| formula | symmetry | case | functional | result |
|---|---|---|---|---|
| spinel MgSc2Se4 | Fd-3m | gap: G0W0, wavelength: 480, thickness: 500 | r2SCAN+rVV10 | calculated Kane energy E_P of the lowest direct interband transition 0.07 eV |
| hexagonal close-packed tin | - | - | PBEsol | electronic density of states near the Fermi level (within about 0.2 eV) 0.514 states/eV per atom; average v_F 12.48 10⁵ m/s; relative energy (diamond lattice taken as zero) -5.20 meV per atom |
| rocksalt indium monotelluride | - | - | r2SCAN | electronic density of states near the Fermi level (within about 0.2 eV) 0.473 states/eV per atom; average v_F 9.550 10⁵ m/s; direction-averaged ω_p 6.622 eV; mean ρ_0 × λ over crystal directions 12.16 10⁻¹⁶ Ω m² |
| Al1 Br6 Cs2 Rb1 | Fm3̄m | - | HSE06 | calculated minimum vertical gap between the valence and conduction bands 4.67 eV |